Calculated properties

## Zr$_{2}$Ti$_{3}$VO$_{2}$ (Imm2, no. 44)
HSE results
unit cell volume (16 atoms): 226.9 Å³

## NaPrSe2 (R-3m)
PET-OMat-S (machine-learned potential) results
volume of the conventional unit cell (hexagonal axes): 339.8 Å³
number of atoms in the cell: 12

## Ca2Au (I4/mmm)
SevenNet-0 (machine-learned potential) results
cell volume V (6 atoms): 179.0 Å³

## orthorhombic caesium lead bromide
GGA-PBEsol results
unit cell volume (Z = 4): 734.6 Å³

## CuWO$_{3}$ (Pm$\bar{3}$m, no. 221)
PBE+U results
unit cell volume: 59.05 Å³
number of formula units Z: 1

## Zr2Co2Pd (P4/mbm)
r²SCAN results
cell volume (10 atoms): 160.1 Å³
volume per atom: 16.01 Å³

## Y$_{4}$ScCu$_{5}$ (P4/mmm, no. 123)
MACE-MPA-0 (machine-learned potential) results
unit cell volume (10 atoms): 205.4 Å³
volume per atom: 20.54 Å³

## zinc-blende ZnTe
r²SCAN results
conventional cell volume (Z = 4): 229.0 Å³

## TiWC (P31m)
optPBE-vdW results
cell volume V: 114.6 Å³
number of atoms in the cell: 9

## ordered Hf$_{0.5}$Ti$_{0.5}$N (P4/nmm, no. 129)
MACE-MPA-0 (machine-learned potential) results
cell volume V (8 atoms): 86.29 Å³
volume per atom: 10.79 Å³

## ScCo$_{3}$B$_{2}$ (P6/mmm, no. 191)
PET-OMat-S (machine-learned potential) results
volume of the unit cell: 61.44 Å³
number of atoms in the cell: 6
volume per atom: 10.24 Å³

## L12 Pt$_{3}$Al
MEAM (force field) results
unit cell volume (Z = 1): 57.94 Å³
volume per atom: 14.48 Å³